When Nb2MoIn (P4/mmm) is calculated with r2SCAN, the shear elastic modulus is 60.7 GPa, the E-modulus is 162 GPa, the Poisson ratio is 0.34, the calculated density is 9.05 g/cm³, the bulk modulus is 164 GPa and the elastic anisotropy (universal index) is 1.3.

When Hf₂Co₁₂P₇ (P-6) is calculated with r2SCAN, the shear elastic modulus is 120 GPa, the E-modulus is 308 GPa, the Poisson ratio is 0.28, the calculated density is 8.94 g/cm³, the bulk modulus is 236 GPa and the elastic anisotropy (universal index) is 0.01.

When C₁₉H₂₅NO₈ (P1) is calculated with r²SCAN+rVV10, the shear elastic modulus is 5.8 GPa, the E-modulus is 14.9 GPa, the Poisson ratio is 0.29, the calculated density is 1.39 g/cm³, the bulk modulus is 10.7 GPa and the elastic anisotropy (universal index) is 3.7.

We ran r2SCAN on Sr₃Cu₄Zn₄ (Immm) and found that its shear elastic modulus is 15.7 GPa, its E-modulus is 42.7 GPa, its Poisson ratio is 0.36, its calculated density is 5.51 g/cm³, its bulk modulus is 51.9 GPa and its elastic anisotropy (universal index) is 0.53.

When YRh4Si2 (Pnma) is calculated with r2SCAN, the shear elastic modulus is 74.2 GPa, the E-modulus is 198 GPa, the Poisson ratio is 0.33, the calculated density is 8.93 g/cm³, the bulk modulus is 195 GPa and the elastic anisotropy (universal index) is 0.41.

We ran r2SCAN on SrNi6Ga4 (P-6m2) and found that its shear elastic modulus is 48.5 GPa, its E-modulus is 130 GPa, its Poisson ratio is 0.33, its calculated density is 7.73 g/cm³, its bulk modulus is 131 GPa and its elastic anisotropy (universal index) is 0.07.

When Sb₂S (P-3m1) is calculated with r²SCAN+rVV10, the shear elastic modulus is 21.4 GPa, the E-modulus is 53.6 GPa, the Poisson ratio is 0.25, the calculated density is 5.57 g/cm³, the bulk modulus is 28.6 GPa and the elastic anisotropy (universal index) is 3.0.

When BiMnO(PO₄) (P2₁/c) is calculated with r²SCAN+U, the shear elastic modulus is 40.3 GPa, the E-modulus is 103 GPa, the Poisson ratio is 0.28, the calculated density is 5.77 g/cm³, the bulk modulus is 78.3 GPa and the elastic anisotropy (universal index) is 0.52.

We ran r²SCAN+rVV10 on SrSnSe₂ (P4/mmm) and found that its shear elastic modulus is 27.6 GPa, its E-modulus is 70.2 GPa, its Poisson ratio is 0.27, its calculated density is 5.27 g/cm³, its bulk modulus is 50.9 GPa and its elastic anisotropy (universal index) is 2.1.

When Ca2PdCu2 (Immm) is calculated with r2SCAN, the shear elastic modulus is 24.2 GPa, the E-modulus is 64.6 GPa, the Poisson ratio is 0.33, the calculated density is 5.20 g/cm³, the bulk modulus is 62.1 GPa and the elastic anisotropy (universal index) is 1.5.

When Ni2VO3(PO4) (Cm) is calculated with r²SCAN+U, the shear elastic modulus is 59.6 GPa, the E-modulus is 156 GPa, the Poisson ratio is 0.31, the calculated density is 4.24 g/cm³, the bulk modulus is 134 GPa and the elastic anisotropy (universal index) is 0.44.

When SrLaAgGe (F-43m) is calculated with r2SCAN, the shear elastic modulus is 26.2 GPa, the E-modulus is 67.0 GPa, the Poisson ratio is 0.28, the calculated density is 6.11 g/cm³, the bulk modulus is 50.5 GPa and the elastic anisotropy (universal index) is 0.02.